* Ti5Co2ZnC5 (P4/mmm): r²SCAN cell volume V 138.6 Å³, number of formula units Z 1
* YAlN2 (P3m1): revPBE cell volume V (4 atoms) 58.76 Å³, volume per atom 14.69 Å³
* cubic lanthanum manganite: SevenNet-0 (machine-learned potential) cell volume V (5 atoms) 61.35 Å³, volume per atom 12.27 Å³
* triclinic copper tungstate: r²SCAN cell volume V (12 atoms) 133.6 Å³
* BaMn3Co8Sn3Sb2 (P4/mmm): r²SCAN cell volume V (17 atoms) 277.1 Å³, volume per atom 16.30 Å³
* Pt3Cd3Ga2 (Pmm2): GGA-PBEsol cell volume V (Z = 1) 133.7 Å³
* Al4AsP3 (Amm2): GGA-PBEsol cell volume V 336.3 Å³, number of formula units Z 2
* VPd2Ag (P4/mmm): r²SCAN cell volume V 60.12 Å³, number of formula units Z 1, volume per atom 15.03 Å³
* C10H8F2O2 (P-1): r2SCAN+rVV10 cell volume V 382.8 Å³, number of formula units Z 2
* Lu2Zn4HfO4S5 (C222): r²SCAN cell volume V (64 atoms) 1121 Å³
* CaPtO3 (P6_3/mmc): MACE-MPA-0 (machine-learned potential) cell volume V 135.3 Å³, number of atoms in the cell 10, volume per atom 13.53 Å³
* LiCu6Cd (P4/mmm): AM05 (remark: doubtful: it relaxed to a cell whose proportions differ from the given one's by over 8%) cell volume V 98.46 Å³, number of atoms in the cell 8
* Mn5B16 (P2/m): r²SCAN cell volume V (Z = 2) 309.1 Å³
* Na2AgTlBr3Cl3 (P1): GGA-PBEsol cell volume V (10 atoms) 268.0 Å³
* dehydrated dioptase (copper metasilicate): r2SCAN+U+rVV10 cell volume V (hexagonal axes) 1394 Å³, number of atoms in the cell 90
* PtMn (P4/mmm): SCAN (remark: doubtful: the run may have ended in a false, metastable or unconverged electronic or spin state) cell volume V (2 atoms) 28.66 Å³
* Ga2AlN2P (Imm2): r²SCAN cell volume V (Z = 2) 164.9 Å³, volume per atom 13.75 Å³
* BiSbSTe2 (Cm): PBE+D3(BJ) cell volume V 592.8 Å³, number of atoms in the cell 20
* CuSn2 (I4/mmm): TPSS cell volume V 127.2 Å³, number of formula units Z 2
* Ca2PF (P-3m1): GGA-PBE cell volume V (Z = 1) 91.29 Å³
* Zr5Mn3 (P4/mmm): SCAN+rVV10 cell volume V 142.3 Å³, number of atoms in the cell 8, volume per atom 17.78 Å³
* Rb2Pt (Fm-3m): r2SCAN+rVV10 cell volume V 468.4 Å³, number of atoms in the cell 12
* LaAu2ZnAl2 (P-3m1): r²SCAN cell volume V 120.8 Å³, number of atoms in the cell 6
* C10H22Cl2CuN2O8S2 (P-1): r2SCAN+rVV10 cell volume V 427.7 Å³, number of atoms in the cell 47, volume per atom 9.100 Å³